DFT results

VCrAlC in P-6m2
functional: DFT (r2SCAN)
Fermi-level DOS projected onto V 3d orbitals (per eV per V atom): 0.78
Fermi-level DOS projected onto Cr 3d orbitals (per eV per Cr atom): 0.77
Fermi-level DOS projected onto Al 3p orbitals (per eV per Al atom): 0.072
Fermi-level DOS projected onto C 2p orbitals (per eV per C atom): 0.051